Calculated properties

At the DFT (r2SCAN) level, a (151)-oriented surface of Ti-Nb-Al compound Ti$_{2}$NbAl$_{3}$ [Cmmm] shows a work function Φ of 4.2 eV.

At the DFT (r2SCAN) level, a (111)-oriented surface of Y-Al compound Y$_{3}$Al [Pm-3m] (5.4 Å thick) shows a work function Φ of 3.6 eV.

At the DFT (r2SCAN) level, a (105)-oriented surface of Mn-Ru-Al compound Mn$_{4}$RuAl$_{5}$ [Pmmm] shows a work function Φ of 4.6 eV.

At the DFT (r2SCAN) level, a (110)-oriented surface of V-Pt-Ga compound V$_{6}$PtGa [Pm-3] (terminated by 2 V over PtGa) shows a work function Φ of 3.6 eV.

According to DFT (r2SCAN), the (100) surface of U4Tc7Ge6 [Im-3m] (ending in half a plane of U4Tc2 over Ge) has a work function Φ of 3.1 eV.

According to WC, a (100) surface slab of Ag-Cu compound Ag$_{8}$Cu (~9 Å thick ({731} of the parent cubic lattice), outermost Ag replaced by Zn) has a work function Φ of 3.9 eV.

According to PBEsol+SOC, D019 GaFe$_{3}$(10-10) surface [P6$_{3}$/mmc] (4.4 Å thick) has a work function Φ of 4.8 eV.

At the DFT (r2SCAN) level, the (001) surface of ScGa2 [Imma] (ending in 2 Ga over Sc) shows a work function Φ of 4.5 eV.

At the DFT (r2SCAN) level, a (10-1)-oriented surface of Pd-Pt-Zn compound PdPtZn [Pm] (terminated by Pd over Pt) shows a work function Φ of 5.1 eV.

At the DFT (r2SCAN) level, a (01-12)-oriented surface of Hf-Mn-Fe compound Hf$_{2}$MnFe$_{3}$ [R-3m] (terminated by Hf over 2 Fe) shows a work function Φ of 3.5 eV.

According to vdW-DF3-opt2, a (10-10)-oriented surface of Y-Ag-Al compound YAgAl [P-62m] (12.4 Å thick) has a work function Φ of 3.5 eV.

According to DFT (PBEsol), a (110) surface slab of Au-In-Sn compound Au$_{3}$In$_{3}$Sn$_{2}$ (t$_{film}$ ≈ 10 Å, surface ∥ parent {110}_tet, Sb replacing the outermost In) has a work function Φ of 4.5 eV.

At the DFT (r2SCAN) level, alpha-V$_{3}$S(100) surface (terminated by 2 V over V$_{2}$S$_{2}$) shows a work function Φ of 3.5 eV.

According to DFT (LDA), the (100) surface of Zr2Ni2Ag [P4/mbm] (10.5 Å film) has a work function Φ of 3.9 eV.

At the DFT (r2SCAN) level, a (010)-oriented surface of Pd-Ag compound PdAg$_{5}$ [Cmmm] shows a work function Φ of 4.3 eV.

At the DFT (r2SCAN) level, the (101) surface of BaMg2InGa [I4mm] (ending in Mg over Ga) shows a work function Φ of 3.8 eV.

At the DFT (r2SCAN) level, Fe$_{6}$GeSi(001) surface [P4/mmm] (terminated by FeGe over 2 Fe) shows a work function Φ of 4.0 eV.

According to DFT (r2SCAN), V$_{3}$O$_{5}$F(013) surface [Pmn2$_{1}$] (terminated by O over OF) has a work function Φ of 5.2 eV.

According to DFT (r2SCAN), a (11-23)-oriented surface of scandium rhodium silicide (ScRh$_{3}$Si$_{7}$) [R-3c] (terminated by Si over Si and 2 Si) has a work function Φ of 4.7 eV.

According to DFT (r2SCAN), AuCu3-type lanthanum tristannide(100) surface (terminated by LaSn over 2 Sn) has a work function Φ of 3.3 eV.

According to DFT (r2SCAN), the (001) surface of MgB2C [Cmcm] has a work function Φ of 3.0 eV.

According to DFT (r2SCAN), a (10-10)-oriented surface of La-Sn compound La$_{5}$Sn$_{3}$ [P6$_{3}$/mcm] (terminated by Sn over La) has a work function Φ of 3.8 eV.

At the DFT (r2SCAN) level, a (100)-oriented surface of platinum selenide (Pt$_{5}$Se$_{4}$) [P2$_{1}$/c] (terminated by Se over Pt) shows a work function Φ of 5.6 eV.

According to MS0, a (0001)-oriented surface of tantalum (Ta) [P6$_{3}$/mmc] (5.0 Å thick) has a work function Φ of 3.4 eV. As measured, Ta (bcc, Im-3m) has a work function of 4.13 eV (photoelectric).